DFT (PBEsol) gives MgAg2GeTe4 (C2) an energy difference ΔE with respect to the I-42m ordered configuration of -5.765 meV atom⁻¹.